Computed values

1. La5Zn4Ge (space group P4/mmm): DFT (r2SCAN) average Bader volume of La 25.4 Å3, average Bader volume of Zn 27.7 Å3, average Bader volume of Ge 28.6 Å3
2. hexagonal Au3Ca7 (space group P63mc): DFT (r2SCAN) average Bader volume of Ca 21.2 Å3, average Bader volume of Au 54.6 Å3
3. Ba2AgIn2 (space group C2/m): DFT (r2SCAN) average Bader volume of Ba 32.2 Å3, average Bader volume of Ag 30.3 Å3, average Bader volume of In 39.0 Å3
4. monoclinic AlNi4Y4 (space group C2/m): DFT (r2SCAN) average Bader volume of Y 16.8 Å3, average Bader volume of Ni 23.0 Å3, average Bader volume of Al 14.9 Å3
5. tetragonal Ru2LaBaGe2 (space group P4mm): DFT (r2SCAN) average Bader volume of Ba 32.0 Å3, average Bader volume of La 29.0 Å3, average Bader volume of Ru 19.0 Å3, average Bader volume of Ge 25.0 Å3
6. cubic Fe4MoMg (space group F-43m): DFT (r2SCAN) average Bader volume of Mg 5.2 Å3, average Bader volume of Mo 18.8 Å3, average Bader volume of Fe 13.9 Å3
7. orthorhombic Sc2Cu2Ba4O9 (space group Fmmm): r²SCAN+U average Bader volume of Ba 24.1 Å3, average Bader volume of Cu 16.5 Å3, average Bader volume of Sc 8.2 Å3, average Bader volume of O 14.1 Å3
8. orthorhombic Au3CuLa3 (space group Imm2): DFT (r2SCAN) average Bader volume of La 23.7 Å3, average Bader volume of Cu 18.7 Å3, average Bader volume of Au 30.4 Å3
9. SrMgSnCl6 (space group P42nm): r²SCAN+rVV10 average Bader volume of Sr 18.9 Å3, average Bader volume of Mg 5.6 Å3, average Bader volume of Sn 22.6 Å3, average Bader volume of Cl 34.4 Å3
10. monoclinic C8H8Br2O6 (space group P21/c): r²SCAN+rVV10 average Bader volume of C 8.6 Å3, average Bader volume of H 2.6 Å3, average Bader volume of O 17.1 Å3, average Bader volume of Br 31.8 Å3
11. orthorhombic AlCa11Sb9 (space group Iba2): r²SCAN+rVV10 average Bader volume of Ca 15.4 Å3, average Bader volume of Al 12.3 Å3, average Bader volume of Sb 47.9 Å3
12. cubic AgKCs2F6 (space group Fm-3m): DFT (r2SCAN) average Bader volume of Cs 35.0 Å3, average Bader volume of K 17.6 Å3, average Bader volume of Ag 12.2 Å3, average Bader volume of F 15.9 Å3
13. orthorhombic Al6V2Hf3 (space group Pmmn): DFT (r2SCAN) average Bader volume of Hf 16.7 Å3, average Bader volume of V 14.6 Å3, average Bader volume of Al 18.3 Å3
14. trigonal barium cobalt tantalate (space group P-3m1): r²SCAN+U average Bader volume of Ba 21.3 Å3, average Bader volume of Co 9.2 Å3, average Bader volume of Ta 9.0 Å3, average Bader volume of O 12.8 Å3
15. orthorhombic PtCo2Hf6 (space group Immm): DFT (r2SCAN) average Bader volume of Hf 16.7 Å3, average Bader volume of Co 19.0 Å3, average Bader volume of Pt 29.2 Å3
16. hexagonal AlY6Sb2 (space group P-62m): r²SCAN+rVV10 average Bader volume of Y 21.0 Å3, average Bader volume of Al 39.9 Å3, average Bader volume of Sb 43.8 Å3